Task: estimate the MGGAC result for C16H8Te3 in P212121.
Answer: calculated band gap 2.4 eV

Task: estimate the r²SCAN result for the 119Sn Mössbauer effect in In5Ga5Sn in P-6m2.
Answer: isomer shift against CaSnO3 or SnO2 (Sn) 2.68 mm/s, quadrupole splitting (Sn) -0.18 mm/s, field gradient Vzz (Sn) 2.18 ×10²¹ V/m² and field gradient's asymmetry (Sn) 0.00

Q: What does r²SCAN give for Ti4ON3 in Pm-3m?
A: The shear modulus is 177 GPa and the Young's modulus is 440 GPa.

Task: estimate the r2SCAN shifted to the HSE06 gap result for Li2Cu2US4 in C2/m.
Answer: refractive index at 589 nm (at 27° from a) 2.52, refractive index at 589 nm (at 58° from c) 2.95 and refractive index at 589 nm (along b) 3.48